DFT results

MgIn2SeSTe2 [P1], P1 atomic arrangement with 50% mixed pairs | r²SCAN+SOC (remark: doubtful: it includes the strain energy of another functional's geometry) | relative energy vs. the P1 ordering with 67% heteroatomic pairs 15.50 meV/atom